formula	symmetry	method	result
BaCo2Si2	I4/mmm	r²SCAN	plasma frequency 3.02 eV; rms Fermi velocity ⟨v_F²⟩^(1/2) 4.72 ×10⁵ m/s; figure of merit ρ0λ 26.2 ×10⁻¹⁶ Ω m²; plasma frequency along the direction where it is lowest 2.70 eV; max. plasma freq. 3.58 eV; electrical resistivity times electron mean free path (ρ·λ) for transport along the best axis 20.4 ×10⁻¹⁶ Ω m²
cerium osmium silicide CeOsSi3	I4mm, tetragonal	r²SCAN	plasma frequency 2.30 eV; rms Fermi velocity ⟨v_F²⟩^(1/2) 2.47 ×10⁵ m/s; figure of merit ρ0λ 26.8 ×10⁻¹⁶ Ω m²; plasma frequency along the direction where it is lowest 2.29 eV; max. plasma freq. 2.30 eV; electrical resistivity times electron mean free path (ρ·λ) for transport along the best axis 24.4 ×10⁻¹⁶ Ω m²
intermetallic Ni5Pt4Au	P4/mmm, tetragonal	r²SCAN	plasma frequency 5.92 eV; rms Fermi velocity ⟨v_F²⟩^(1/2) 4.19 ×10⁵ m/s; figure of merit ρ0λ 7.87 ×10⁻¹⁶ Ω m²; plasma frequency along the direction where it is lowest 5.05 eV; max. plasma freq. 6.31 eV; electrical resistivity times electron mean free path (ρ·λ) for transport along the best axis 6.54 ×10⁻¹⁶ Ω m²
scandium nickel carbide Sc4Ni2C5	Pmm2, orthorhombic	r²SCAN	plasma frequency 2.80 eV; rms Fermi velocity ⟨v_F²⟩^(1/2) 4.10 ×10⁵ m/s; figure of merit ρ0λ 26.8 ×10⁻¹⁶ Ω m²; plasma frequency along the direction where it is lowest 0.99 eV; max. plasma freq. 4.41 eV; electrical resistivity times electron mean free path (ρ·λ) for transport along the best axis 11.4 ×10⁻¹⁶ Ω m²
intermetallic Nb6MoPt	I4/mmm, tetragonal	r²SCAN	plasma frequency 4.73 eV; rms Fermi velocity ⟨v_F²⟩^(1/2) 4.28 ×10⁵ m/s; figure of merit ρ0λ 11.4 ×10⁻¹⁶ Ω m²; plasma frequency along the direction where it is lowest 4.05 eV; max. plasma freq. 5.03 eV; electrical resistivity times electron mean free path (ρ·λ) for transport along the best axis 10.1 ×10⁻¹⁶ Ω m²
intermetallic WNi4Pt3	C2/m, monoclinic	r²SCAN	plasma frequency 2.83 eV; rms Fermi velocity ⟨v_F²⟩^(1/2) 2.31 ×10⁵ m/s; figure of merit ρ0λ 16.0 ×10⁻¹⁶ Ω m²; plasma frequency along the direction where it is lowest 2.69 eV; max. plasma freq. 2.94 eV; electrical resistivity times electron mean free path (ρ·λ) for transport along the best axis 14.5 ×10⁻¹⁶ Ω m²
IrAl2	Cmcm	r²SCAN	plasma frequency 4.39 eV; rms Fermi velocity ⟨v_F²⟩^(1/2) 7.99 ×10⁵ m/s; figure of merit ρ0λ 21.1 ×10⁻¹⁶ Ω m²; plasma frequency along the direction where it is lowest 2.36 eV; max. plasma freq. 6.82 eV; electrical resistivity times electron mean free path (ρ·λ) for transport along the best axis 9.15 ×10⁻¹⁶ Ω m²
intermetallic Ni2Pt3	R-3m, rhombohedral	r²SCAN	plasma frequency 6.47 eV; rms Fermi velocity ⟨v_F²⟩^(1/2) 6.99 ×10⁵ m/s; figure of merit ρ0λ 8.64 ×10⁻¹⁶ Ω m²; plasma frequency along the direction where it is lowest 2.15 eV; max. plasma freq. 7.78 eV; electrical resistivity times electron mean free path (ρ·λ) for transport along the best axis 6.08 ×10⁻¹⁶ Ω m²
calcium gold arsenide Ca2AuAs2	C2/m, monoclinic	r²SCAN	plasma frequency 1.34 eV; rms Fermi velocity ⟨v_F²⟩^(1/2) 6.00 ×10⁵ m/s; figure of merit ρ0λ 171 ×10⁻¹⁶ Ω m²; plasma frequency along the direction where it is lowest 0.53 eV; max. plasma freq. 1.75 eV; electrical resistivity times electron mean free path (ρ·λ) for transport along the best axis 101 ×10⁻¹⁶ Ω m²
silver chromium tantalum sulfide AgCrTaS4	Imma, orthorhombic	r²SCAN	plasma frequency 2.47 eV; rms Fermi velocity ⟨v_F²⟩^(1/2) 3.57 ×10⁵ m/s; figure of merit ρ0λ 30.7 ×10⁻¹⁶ Ω m²; plasma frequency along the direction where it is lowest 1.88 eV; max. plasma freq. 3.22 eV; electrical resistivity times electron mean free path (ρ·λ) for transport along the best axis 20.2 ×10⁻¹⁶ Ω m²
MnGeO	P1	r²SCAN	plasma frequency 3.29 eV; rms Fermi velocity ⟨v_F²⟩^(1/2) 5.37 ×10⁵ m/s; figure of merit ρ0λ 27.3 ×10⁻¹⁶ Ω m²; plasma frequency along the direction where it is lowest 0.84 eV; max. plasma freq. 4.84 eV; electrical resistivity times electron mean free path (ρ·λ) for transport along the best axis 13.1 ×10⁻¹⁶ Ω m²
intermetallic Zr6PdPt	I4/mmm, tetragonal	r²SCAN	plasma frequency 3.49 eV; rms Fermi velocity ⟨v_F²⟩^(1/2) 3.69 ×10⁵ m/s; figure of merit ρ0λ 16.3 ×10⁻¹⁶ Ω m²; plasma frequency along the direction where it is lowest 3.05 eV; max. plasma freq. 3.70 eV; electrical resistivity times electron mean free path (ρ·λ) for transport along the best axis 14.6 ×10⁻¹⁶ Ω m²
intermetallic TiPdCuSn	F-43m, cubic	r²SCAN	plasma frequency 4.20 eV; rms Fermi velocity ⟨v_F²⟩^(1/2) 4.77 ×10⁵ m/s; figure of merit ρ0λ 13.5 ×10⁻¹⁶ Ω m²
MgPt2Al2	Pmmn	r²SCAN	plasma frequency 5.78 eV; rms Fermi velocity ⟨v_F²⟩^(1/2) 6.98 ×10⁵ m/s; figure of merit ρ0λ 11.3 ×10⁻¹⁶ Ω m²; plasma frequency along the direction where it is lowest 5.15 eV; max. plasma freq. 6.26 eV; electrical resistivity times electron mean free path (ρ·λ) for transport along the best axis 9.64 ×10⁻¹⁶ Ω m²
yttrium indium oxide Y6In2O	Fm-3m, cubic	r²SCAN	plasma frequency 2.24 eV; rms Fermi velocity ⟨v_F²⟩^(1/2) 2.61 ×10⁵ m/s; figure of merit ρ0λ 27.2 ×10⁻¹⁶ Ω m²; spin polarization of the current 44 %
intermetallic Ti8Pt7Al15	Imm2, orthorhombic	r²SCAN	plasma frequency 0.57 eV; rms Fermi velocity ⟨v_F²⟩^(1/2) 1.38 ×10⁵ m/s; figure of merit ρ0λ 229 ×10⁻¹⁶ Ω m²; plasma frequency along the direction where it is lowest 0.55 eV; max. plasma freq. 0.59 eV; electrical resistivity times electron mean free path (ρ·λ) for transport along the best axis 220 ×10⁻¹⁶ Ω m²